Simulation summary

crystal & space group & system & method & remark & result & observed \\
\hline
Al2SiO5 & Cmc21 & - & r²SCAN, of the electrons alone, at long wavelengths & - & Δn 0.017; refractive index 1.554 & Al2SiO5 (orthorhombic): refractive index 1.66 (at 589 nm); Al2SiO5 (sillimanite, Pnma): size of the birefringence 0.022 (single crystal, at 589 nm) \\
MgAgF6 & P-31c, #163 & - & r²SCAN shifted to the HSE06 gap & - & computed absorption onset energy minus bandgap 0.08 eV; lowest photon energy with direct absorption coefficient α_dir ≥ 10 μm⁻¹ 2.52 eV; direct-transition absorption coefficient α(589 nm) 0.00 per μm; photovoltaic efficiency limit of a 0.5 μm film from direct optical transitions 13.8 % & - \\
Co2NiF6 & P42/mnm, #136 & - & r²SCAN+U and HSE06 & - & static k value 5.4 & - \\
ZnHg2S2Se & C2 & - & r²SCAN0 & doubtful: it relaxed to a cell whose proportions differ from the given one's by over 8% & computed bandgap energy 2.95 eV & - \\
In2MnBr6Cl2 & C2/m, #12 & - & r²SCAN+U+rVV10 shifted to the HSE06 gap & - & static refractive index n(0) 1.87; high-frequency dielectric constant ε∞ 3.51; real refractive index (589 nm) 1.92; birefringence in the long-wavelength limit 0.075; optical anisotropy Δn (589 nm) 0.082; Abbe's number 23 & - \\
GaCoMnTa & F-43m, #216 & at T = 600 K & DFT (r2SCAN) & - & median mean free path (MFP) of heat-conducting phonons 25 nm; κ-weighted median phonon speed 2.9 km s⁻¹; median relaxation time of heat-carrying phonons 7.1 ps & - \\
wurtzite-derived Mg2SbN3 & - & (010) slab & the study of adsorption in HSE06 (starting from r²SCAN+rVV10's structures) & - & energy of sulfur adsorption with the Heyd–Scuseria–Ernzerhof (HSE06) functional -0.40 eV & - \\
InMgNaCl6 & P-31c, #163 & - & r²SCAN+rVV10 & - & Mg quadrupolar coupling constant CQ (absolute value) 0.321 MHz; highest-frequency Mg NQR line 0.096 MHz; main component Vzz of the EFG tensor at In 0.80 ×10²¹ V/m²; In-site field-gradient asymmetry parameter 0.00; In quadrupolar coupling constant CQ (absolute value) 14.9 MHz; highest-frequency In NQR line 2.48 MHz & - \\
MgPbF6 & R-3, #148 & at T = 600 K & DFT (r2SCAN) & - & lattice heat conductivity 2.4 W/(m K); lattice thermal conductivity without isotope scattering 2.4 W/(m K); lattice thermal conductivity at a grain size of 100 nm 2.1 W/(m K); lattice thermal diffusivity 0.84 mm²/s; constant-volume volumetric heat capacity ρc_v 2.88 MJ/(m³ K); Cv-weighted anharmonic phonon linewidth as % of frequency 7.6 & - \\
PuLaBaO6 & P-31c, #163 & - & r²SCAN+U & - & occupation n_6d per Pu atom 1.6; centre of gravity of the occupied Pu 6d states with respect to the top of the valence band -2.91 eV; occupation n_5f per Pu atom 4.7; centre of gravity of the occupied Pu 5f states with respect to the top of the valence band -1.68 eV; occupation n_2p per O atom 4.6; centre of gravity of the occupied O 2p states with respect to the top of the valence band -1.75 eV & - \\
YHSe2 & P21/m & sheet, 1 layer & rVV10 & - & cleavage energy 0.32 J m-2 & - \\
perovskite CuSeO3 & Pnma, #62 & - & r²SCAN and HSE06 & - & frequency of the highest polar LO mode 844 cm^-1 & - \\
Pd12NbY3 & P4/mmm, #123 & - & DFT (r2SCAN) & - & plasma frequency 3.33 eV; √⟨v_F²⟩ 6.44 ×10⁵ m/s; interconnect figure of merit ρλ 29.8 ×10⁻¹⁶ Ω m²; smallest principal plasma frequency 3.10 eV; maximum plasma frequency 3.44 eV; resistivity × MFP along the best axis 26.8 ×10⁻¹⁶ Ω m² & - \\
a-Sb14Te13Se64S9 (at.%) & - & - & r²SCAN+rVV10 & a learned potential made the glass & mean Z*_S -1.39 e; mean Z*_Sb 3.02 e; mean Z*_Se -0.76 e; mean Z*_Te 1.16 e & - \\
GaMnCuS3 & Cm, #8 & - & DFT (r2SCAN) & - & ratio of bulk modulus to shear modulus 2.69; vl 5.28 km s⁻¹; vt 2.63 km s⁻¹; average elastic wave velocity vm 2.95 km s⁻¹; TD 327 K; κL,min 0.81 W/(m K) & - \\
InRuO4 & P21/c & at 600 K & DFT (r2SCAN) & - & median mean free path (MFP) of heat-conducting phonons 24 nm; κ-weighted median phonon speed 3.3 km s⁻¹; median relaxation time of heat-carrying phonons 6.4 ps & - \\
Al2Be3C3 & R-3m, #166 & - & r²SCAN+rVV10 & - & computed direct gap Eg^dir 2.19 eV & - \\
BeZnI4 & I222, #23 & - & r²SCAN+rVV10 shifted to the HSE06 gap & - & static refractive index n(0) 2.01; high-frequency dielectric constant ε∞ 4.03; real refractive index (589 nm) 2.07; birefringence in the long-wavelength limit 0.085; optical anisotropy Δn (589 nm) 0.094; Abbe's number 24 & - \\
FeTi2H2 & I4/mmm, #139 & - & DFT (r2SCAN) & - & lowest zone-centre optic mode frequency (negative when imaginary) 195.5 cm^-1 & - \\
Zn3Au4Mg2 & C2/m, #12 & - & DFT (r2SCAN) & - & average QTAIM atomic volume of Mg 5.5 Å³; average QTAIM atomic volume of Au 23.6 Å³; average QTAIM atomic volume of Zn 13.8 Å³ & - \\
ZnInTlSiTe4 & I222, #23 & uniaxial [100] strain of +1% & SevenNet-l3i5 (machine-learned potential) & without LO-TO splitting & ω_max(Γ) 326 cm^-1 & - \\
Ir5CoMg2B2 & P4/mbm, #127 & - & DFT (r2SCAN) & - & Mg root mean square displacement (1D RMSD) at 0 K 0.054 angstrom; Co root mean square displacement (1D RMSD) at 0 K 0.038 angstrom; Ir root mean square displacement (1D RMSD) at 0 K 0.028 angstrom; B root mean square displacement (1D RMSD) at 0 K 0.057 angstrom & - \\
CrSc2S4 & I41/amd, #141 & - & DFT (r2SCAN) & - & density 3.11 g cm⁻³; decomposition energy ΔEd (compound minus competing phases) 71 meV/atom; cohesive energy per atom 5.09 eV per atom & - \\
Au2CeCs2Se4 & C2/m, #12 & - & r²SCAN+rVV10 & - & computed SOC-corrected minimum direct gap 0.29 eV & - \\
Y2SeS & R3m, #160 & - & DFT (r2SCAN) & - & heat of formation -2.15 eV per atom & - \\
IrCaO4 & P21, #4 & V_O^{0} defect, 2a site (0.35, 0.71, 0.8), O-rich conditions & DFT (r2SCAN) & - & defect formation energy without geometry optimisation 2.47 eV; Δμ_tot 0.7 μB & - \\
AlIn3P4 & P-43m, #215 & - & DFT (r2SCAN) & - & electron Fröhlich coupling constant 0.178; electron-polaron binding energy Eb 7.8 meV; polaronic electron mass 0.15 m₀; valence-band Fröhlich constant 0.393; E_bind of the hole polaron 17 meV & - \\
amorphous Zr50Ti39La11 oxide & - & - & r²SCAN+rVV10 & a learned potential made the glass & harmonic lattice specific heat CV at 500 K 0.593 J/(g K); harmonic lattice specific heat CV at 600 K 0.613 J/(g K) & - \\
PdKCsH2 & I4mm, #107 & - & DFT (r2SCAN) & - & mh (∥ ab) 1.4 m₀ & - \\
LaNi2GaSb & P4/nmm & - & DFT (r2SCAN) & - & average QTAIM atomic volume of La 21.4 Å³; average QTAIM atomic volume of Ni 15.6 Å³; average QTAIM atomic volume of Ga 17.0 Å³; average QTAIM atomic volume of Sb 24.0 Å³ & - \\
V0.75Ti0.25O2 & Pnma, #62 & configurationally random alloy & r²SCAN+U & - & alloy formation energy relative to the end members -9.6 meV/atom; regular-solution interaction parameter -0.154 eV per shared site; net spin magnetic moment per atom 0.25 Bohr magnetons per atom; density 4.17 g cm⁻³; excess volume over the linear Vegard interpolation between end members 0.4 % & - \\
2H-WSe2 & - & In_W defect & hybrid DFT (HSE06) & further charges may be stable & no-phonon line energy for electron trapping by the defect in charge state 0 0.87 eV; reorganisation energy λ for electron capture by a centre of charge 0 0.10 eV; average phonon energy ⟨ħω⟩ for electron trapping at a defect of charge 0 18 meV; lower bound on the HR factor for electron capture at charge 0 5.4; classical energy barrier to non-radiative electron capture by the defect in charge state 0 1.55 eV; peak photon energy emitted if electron capture by the 0 charge state is radiative 0.77 eV & - \\